Ti4KO3N2 in P-6m2 by r2SCAN+rVV10 → volume of the conventional unit cell (10 atoms) 105.4 Å³
Sn2Cd6Se7Te in Pm by DFT (LDA) → cell volume (16 atoms) 373.3 Å³, volume per atom 23.33 Å³
GeInF5 in C2/c by DFT-r2SCAN → volume of the unit cell 436.7 Å³, number of formula units Z 4, volume per atom 15.60 Å³
Sr2Cs2SbAs in P4mm by DFT-r2SCAN → volume of the conventional unit cell 270.2 Å³, number of formula units Z 1
SrVNO2 in Ima2 by PET-OMAD-S (machine-learned potential) → volume of the conventional unit cell (Z = 4) 233.2 Å³
In4AgAuNi2 in P2/m by r2SCAN+rVV10 → conventional cell volume (Z = 1) 155.7 Å³
AlIrSi6 in R-3m by DFT-r2SCAN → cell volume (hexagonal axes) 888.0 Å³, number of atoms in the cell 48, volume per atom 18.50 Å³
Sc2Se in Cmcm by DFT-r2SCAN → unit cell volume (Z = 4) 270.1 Å³, volume per atom 22.51 Å³
Cu2RhMg3 in P4/mmm by DFT-PBEsol → unit cell volume (Z = 1) 89.48 Å³, volume per atom 14.91 Å³
Co in Fm-3m by DFT-PBE → unit cell volume 43.46 Å³, number of atoms in the cell 4
Ga4N3As in P3m1 by PET-OMAD-S (machine-learned potential) → unit-cell volume 109.5 Å³, number of atoms in the cell 8
CuPd2Mg in Fm-3m by DFT-PBEsol → unit-cell volume 224.2 Å³, number of formula units Z 4
GaNb in Cmcm by TM → volume of the unit cell 130.3 Å³, number of atoms in the cell 8
Sn4Cu2Ni in R-3m by DFT-r2SCAN → unit cell volume (hexagonal axes) 408.7 Å³, number of formula units Z 3
Pt4Sr2Si3 in I-4m2 by MACE-MPA-0 (machine-learned potential) → volume of the unit cell 358.4 Å³, number of atoms in the cell 18
BiNa in P4/mmm by DFT-PBE → cell volume V (2 atoms) 58.03 Å³